Simulation summary

Task: estimate the DFT (r2SCAN) result for MgPd5Al2 (Pbam).
Answer: field gradient Vzz (Mg) 0.69 ×10²¹ V/m², field gradient's asymmetry (Mg) 0.74, quadrupole coupling size (Mg) 3.33 MHz, highest NQR line (Mg) 0.919 MHz, field gradient Vzz (Al) 0.64 ×10²¹ V/m² and field gradient's asymmetry (Al) 0.30

Q: What does r2SCAN+rVV10 give for K₂NaTlP₂ (Ibam, orthorhombic)?
A: The field gradient Vzz (K) is -1.28 ×10²¹ V/m², the field gradient's asymmetry (K) is 0.43, the quadrupole coupling size (K) is 1.86 MHz, the highest NQR line (K) is 0.959 MHz, the field gradient Vzz (Na) is 0.66 ×10²¹ V/m² and the field gradient's asymmetry (Na) is 0.32.

Task: estimate the DFT (r2SCAN) result for Y₃Mg₃RhCuGa (P-6, hexagonal).
Answer: field gradient Vzz (Ga) 3.34 ×10²¹ V/m², field gradient's asymmetry (Ga) 0.00, quadrupole coupling size (Ga) 13.8 MHz and highest NQR line (Ga) 6.91 MHz

Task: estimate the DFT (r2SCAN) result for NiAu₅ (Cmmm, orthorhombic).
Answer: field gradient Vzz (Ni) -4.93 ×10²¹ V/m², field gradient's asymmetry (Ni) 0.05, quadrupole coupling size (Ni) 19.3 MHz and highest NQR line (Ni) 9.67 MHz